DFT results

monoclinic BP2Rb3 (C2/c) by r²SCAN+rVV10 -> electron effective mass 0.63 m_e
Cs3NaS2 (P-4m2) by DFT (PBEsol) -> electron effective mass 0.36 m_e
FrCrS2 (R-3m) by DFT (PBEsol) -> electron effective mass 0.46 m_e
triclinic C14H13N5OZn (P-1) by r²SCAN+rVV10 -> electron effective mass 2.80 m_e